Calculated properties

DFT-r2SCAN run on La6CSb2 in Fm-3m finished: unit cell volume = 1054 Å³, number of formula units Z = 4